GaRuO4 [I-4m2, tetragonal] by r²SCAN -> unit cell volume 138.8 Å³, number of atoms in the cell 12
SnO2 (stannic oxide) [C2/c, monoclinic] by PET-OMAD-S (machine-learned potential) -> unit cell volume 382.3 Å³, number of formula units Z 8
NaGaSnO4 [I-4] by LDA -> unit cell volume (Z = 2) 209.9 Å³
B1 zirconium mononitride by GGA-PBEsol -> unit cell volume (Z = 4) 94.45 Å³
GeTiO4 [P-3m1, trigonal] by GGA-PBE -> unit cell volume (24 atoms) 555.9 Å³
MgHfN2 [I4_1/amd, tetragonal] by r²SCAN -> unit cell volume (Z = 4) 178.4 Å³, volume per atom 11.15 Å³
fluorite titania by SevenNet-l3i5 (machine-learned potential) -> unit cell volume 113.3 Å³, number of atoms in the cell 12
CoF2 (cobalt fluoride) [P-3m1, trigonal] by r²SCAN -> unit cell volume (Z = 4) 137.9 Å³, volume per atom 11.49 Å³
CaAgBi [P6_3/mmc, hexagonal] by SevenNet-0 (machine-learned potential) (remark: doubtful: it relaxed to a cell whose proportions differ from the given one's by over 8%) -> unit cell volume 163.1 Å³, number of atoms in the cell 6
Ca3MgO4 [Pmmm, orthorhombic] by mBEEF -> unit cell volume (Z = 1) 104.9 Å³, volume per atom 13.11 Å³
K2MgTa2O7 [R-3m, rhombohedral] by HSE -> unit cell volume (hexagonal axes) 702.4 Å³, number of formula units Z 3
BaMgInSn2 [I-4m2, tetragonal] by LDA -> unit cell volume 286.0 Å³, number of atoms in the cell 10
CsCdCO3F [P-6m2, hexagonal] by r²SCAN -> unit cell volume 110.6 Å³, number of formula units Z 1
NaMnSb [P4/nmm, tetragonal] by r²SCAN -> unit cell volume 148.2 Å³, number of atoms in the cell 6
Li3PO4 [P-43m] by MACE-MPA-0 (machine-learned potential) -> unit cell volume (Z = 1) 80.74 Å³, volume per atom 10.09 Å³
Hf3ZrN4 [C2/m] by GGA-PBEsol -> unit cell volume (16 atoms) 183.1 Å³, volume per atom 11.44 Å³
LuOBr (lutetium oxybromide) [R-3m, rhombohedral] by r2SCAN+D3(BJ) -> unit cell volume (hexagonal axes) 354.7 Å³, number of atoms in the cell 18
Ga2HfO5 [Cmcm, orthorhombic] by r²SCAN -> unit cell volume 382.5 Å³, number of formula units Z 4
CuCoP [P4/nmm, tetragonal] by GGA-PBEsol -> unit cell volume 69.27 Å³, number of formula units Z 2
ordered Ga0.5Al0.25In0.25P [Amm2, orthorhombic] by r²SCAN -> unit cell volume 346.4 Å³, number of atoms in the cell 16
GdEuP6 [C2/m, monoclinic] by PBE+U -> unit cell volume (Z = 4) 659.2 Å³
Pt5Se3S [P1, triclinic] by PET-MAD-S 1.6 (machine-learned potential) -> unit cell volume 330.4 Å³, number of atoms in the cell 18
AuGaBrI3 [P1, triclinic] by PET-OMat-S+D3(BJ) (machine-learned potential) -> unit cell volume (6 atoms) 217.3 Å³
ScAlO3 (scandium aluminate) [R-3c, rhombohedral] by GGA-PBEsol -> unit cell volume (hexagonal axes, Z = 6) 282.6 Å³
Sc7Ti [P-6m2, hexagonal] by LDA -> unit cell volume (Z = 1) 172.1 Å³
rock-salt GeS [Fm-3m] by r2SCAN+rVV10 -> unit cell volume 155.2 Å³, number of formula units Z 4
ordered HfGe0.4Si0.6O4 [I-4, tetragonal] by r²SCAN -> unit cell volume (120 atoms) 1333 Å³, volume per atom 11.11 Å³
Sc2O3 (scandia) [P6_3cm, hexagonal] by r²SCAN -> unit cell volume (Z = 6) 360.0 Å³
PtMg [P213] by LDA -> unit cell volume (Z = 4) 122.9 Å³
Cu2Be3Te4 [P-43m] by r²SCAN -> unit cell volume 199.2 Å³, number of atoms in the cell 9, volume per atom 22.13 Å³
Cu2CdSnS2Se2 [C2, monoclinic] by MACE-MPA-0 (machine-learned potential) -> unit cell volume 376.1 Å³, number of atoms in the cell 16
TiMg [R-3m] by LDA -> unit cell volume (hexagonal axes) 107.1 Å³, number of formula units Z 3, volume per atom 17.85 Å³